Calculated properties

TaNb3In2C2 [P3m1]
functional: DFT (r2SCAN)
reflectivity at 450 nm: 51 %
reflectivity at 550 nm: 46 %
reflectivity at 633 nm: 46 %
reflectivity at 650 nm: 46 %

IrAuSb4 [P21/c]
functional: DFT (r2SCAN)
reflectivity at 450 nm: 54 %
reflectivity at 550 nm: 58 %
reflectivity at 633 nm: 59 %
reflectivity at 650 nm: 59 %

TiTaMn [Imma]
functional: DFT (r2SCAN)
reflectivity at 450 nm: 53 %
reflectivity at 550 nm: 58 %
reflectivity at 633 nm: 60 %
reflectivity at 650 nm: 61 %

Y3Mg3Rh2Ag [No. 189]
functional: DFT (r2SCAN)
reflectivity at 450 nm: 60 %
reflectivity at 550 nm: 60 %
reflectivity at 633 nm: 58 %
reflectivity at 650 nm: 58 %

Pd8AlSb2 [No. 12]
functional: DFT (r2SCAN)
reflectivity at 450 nm: 50 %
reflectivity at 550 nm: 58 %
reflectivity at 633 nm: 60 %
reflectivity at 650 nm: 59 %

MgSi [No. 63]
functional: DFT (r2SCAN)
reflectivity at 450 nm: 52 %
reflectivity at 550 nm: 39 %
reflectivity at 633 nm: 36 %
reflectivity at 650 nm: 35 %

Ti4C2O [C2/m]
functional: DFT (r2SCAN)
reflectivity at 450 nm: 40 %
reflectivity at 550 nm: 46 %
reflectivity at 633 nm: 53 %
reflectivity at 650 nm: 53 %

Zr2Rh4Pd2B [No. 139]
functional: DFT (r2SCAN)
reflectivity at 450 nm: 56 %
reflectivity at 550 nm: 53 %
reflectivity at 633 nm: 55 %
reflectivity at 650 nm: 57 %